Q: What does DFT (r2SCAN) give for AgNbO₃ (space group I4₁)?
A: The unit-cell volume is 625.2 Å³ and the number of formula units Z is 8.

Task: estimate the rev-vdW-DF2 result for SnWS3Se (space group C2/m).
Answer: volume of the conventional unit cell 521.7 Å³, number of atoms in the cell 24 and volume per atom 21.74 Å³

Q: What does DFT (r2SCAN) give for Rb2TlGa3F12 (space group R-3m)?
A: The unit cell volume (hexagonal axes, 54 atoms) is 849.4 Å³ and the volume per atom is 15.73 Å³.

Task: estimate the DFT (PBE) result for rock-salt SnAs (space group Fm3̄m).
Answer: unit-cell volume (8 atoms) 195.7 Å³ and volume per atom 24.47 Å³